DFT results

crystal  space group  case  method  result
trigonal CN2Ti3  No. 164  on the lattice of Hf3CN2  r2SCAN+D3(BJ)  density of states within about 0.2 eV of the Fermi level 0.497 states/eV per atom
tetragonal Ga2Pt5  No. 123  -  DFT (PBE)  density 16.36 g/cm³; energy above competing phases 107 meV/atom; cohesive energy 5.08 eV/atom; states at Fermi level 0.77 per eV per atom
SrTiO3  R-3c  -  HSE06 hybrid DFT  net moment 0.00 μB/atom
tetragonal MoPd3  No. 139  -  DFT (PBEsol)  bulk modulus 244 GPa